First-principles data

crystal, space group, case, method, remark, result
NaLuS2, R-3m, "Lu vacancy, in the growth that favours it most", r2SCAN with HSE06 band edges, further charges may be stable, E_form at the VBM (q = +2) 1.84 eV; E_form at the VBM (q = +1) 1.98 eV; E_form at the VBM (q = 0) 3.74 eV; E_form at the VBM (q = -1) 4.13 eV; E_form at the VBM (q = -2) 5.18 eV; E_form at the VBM (q = -3) 6.63 eV
zinc-blende cadmium(II) selenide, -, "Cd vacancy, in the growth limit that most favours this defect", r2SCAN+rVV10 with HSE06 band edges, -, E_form at the VBM (q = +2) 1.42 eV; E_form at the VBM (q = -1) 2.44 eV; E_form at the VBM (q = -2) 3.42 eV
elemental silicon, -, "Se at a substitutional site, in the growth limit that most favours this defect", r2SCAN with HSE06 band edges, further charges may be stable, E_form at the VBM (q = +2) 0.97 eV; E_form at the VBM (q = +1) 1.40 eV; E_form at the VBM (q = 0) 2.27 eV
Y4Ga2O9, P21/c, "Cr atom occupying a Ga lattice site, 4e site at (0.45, 0.17, 0.12), most favorable growth conditions for the defect", r2SCAN with HSE06 band edges, -, E_form at the VBM (q = +3) -5.00 eV; E_form at the VBM (q = +2) -3.90 eV; E_form at the VBM (q = +1) -2.13 eV; E_form at the VBM (q = 0) 1.37 eV; E_form at the VBM (q = -1) 5.66 eV; E_form at the VBM (q = -2) 9.96 eV
indium(II) telluride, R-3m, "Sb atom occupying a Te lattice site, in the growth limit that most favours this defect", r2SCAN+rVV10 with HSE06 band edges, -, E_form at the VBM (q = 0) 0.80 eV; E_form at the VBM (q = -1) 0.83 eV
Ga4As3P, P-43m, "C atom occupying an As lattice site, in the growth limit that most favours this defect", r2SCAN with HSE06 band edges, -, E_form at the VBM (q = 0) 2.10 eV; E_form at the VBM (q = -1) 2.14 eV
cadmium oxyorthosilicate, P4/nmm, "N atom occupying an O lattice site, most favourable growth environment for this defect, position 8i, (x, y, z) = (0.25, 0.56, 0.3)", r2SCAN with HSE06 band edges, -, E_form at the VBM (q = 0) 3.45 eV; E_form at the VBM (q = -1) 5.01 eV
ZnTaO3F, P-1, "O on F's site, in the growth that favours it most", r2SCAN with HSE06 band edges, further charges may be stable, E_form at the VBM (q = 0) 1.81 eV; E_form at the VBM (q = -1) 3.44 eV
barium tritelluride, P-421m, "H interstitial, in the growth limit that most favours this defect", r2SCAN+rVV10 with HSE06 band edges, further charges may be stable, E_form at the VBM (q = +1) 0.90 eV; E_form at the VBM (q = 0) 1.86 eV; E_form at the VBM (q = -1) 2.73 eV
GeAs4Se7, P-3m1, "As vacancy, Wyckoff 2d, x = 1/3, y = 2/3, z = 0.16, chemical potentials most favourable to this defect", r2SCAN+rVV10 with HSE06 band edges, -, E_form at the VBM (q = +1) 0.59 eV; E_form at the VBM (q = 0) 0.17 eV; E_form at the VBM (q = -1) 0.17 eV; E_form at the VBM (q = -2) 0.17 eV; E_form at the VBM (q = -3) 0.18 eV
Be2GeSiAs4, I-4, "Ge vacancy, in the growth limit that most favours this defect", r2SCAN with HSE06 band edges, -, E_form at the VBM (q = +2) 2.27 eV; E_form at the VBM (q = +1) 2.15 eV; E_form at the VBM (q = 0) 2.51 eV; E_form at the VBM (q = -1) 3.78 eV; E_form at the VBM (q = -2) 4.76 eV; E_form at the VBM (q = -3) 6.08 eV
monoclinic scandium sesquioxide, -, "Mg atom occupying a Sc lattice site, most favourable growth environment for this defect, position 4i, (x, y, z) = (0.47, 0, 0.18)", r2SCAN with HSE06 band edges, -, E_form at the VBM (q = +1) 1.30 eV; E_form at the VBM (q = 0) 1.61 eV; E_form at the VBM (q = -1) 2.42 eV